Simulation summary

Q: What does r²SCAN+U give for the V_Ni× defect in low-temperature orthorhombic La2NiO4 (Ni-rich conditions)?
A: The change of net moment is 0.0 μB.

Q: What does r2SCAN give for the V_Si× defect in BeSiAsP [Cc] (Si-rich conditions) (remark: ends as As on Si's site beside a vacancy of As)?
A: The change of net moment is 0.0 μB.

Q: What does r2SCAN give for the V_Si× defect in pyrochlore Sc2Si2O7 (Si-rich conditions)?
A: The change of net moment is 0.0 μB.

Q: What does r2SCAN give for the V_Hf× defect in SrHfO3 [Pnma] (Hf-rich conditions)?
A: The change of net moment is 0.0 μB.